Computed values

crystal  symmetry  theory  result
lithium strontium copper oxide (LiSr<sub>2</sub>CuO<sub>4</sub>)  I4/mmm  r2SCAN meta-GGA  cell volume (Z = 2) 210.2 Å³
Nb<sub>3</sub>Cr<sub>3</sub>C<sub>2</sub>N<sub>4</sub>  P3m1  DFT (PBEsol)  cell volume 114.5 Å³; number of formula units Z 1
NbSe<sub>2</sub>Br<sub>2</sub>  C2/m  rVV10  cell volume (20 atoms) 525.9 Å³
CaScZn4  Pmmm  HSE06 hybrid DFT  cell volume (Z = 1) 116.6 Å³
Hg-In compound HgIn<sub>5</sub>  P-6m2  r2SCAN meta-GGA  cell volume (6 atoms) 157.3 Å³
Ba-Ag-In-Sn compound BaAg<sub>2</sub>InSn  I4mm  r2SCAN meta-GGA  cell volume 271.7 Å³; number of formula units Z 2
potassium lanthanum aluminum fluoride (KLaAlF<sub>7</sub>)  P2<sub>1</sub>  r²SCANh  cell volume (Z = 2) 278.0 Å³
K<sub>6</sub>OBr<sub>4</sub>  R-3c  DFT (PBEsol)  cell volume (hexagonal axes, Z = 6) 2103 Å³
Si<sub>4</sub>C<sub>3</sub>Ge  P3m1  DFT-LDA  cell volume 101.2 Å³; number of formula units Z 1; volume per atom 12.65 Å³
CSe<sub>2</sub> (carbon diselenide)  P4<sub>2</sub>/mnm  rev-vdW-DF2  cell volume 182.8 Å³; number of formula units Z 2
LaCo2Si2  Fmmm  HSE12s+SOC  cell volume 314.6 Å³; number of formula units Z 4
LiBiTeO<sub>6</sub>  Imma  PET-MAD-S 1.6+D3(BJ) (machine-learned potential)  cell volume 556.3 Å³; number of formula units Z 4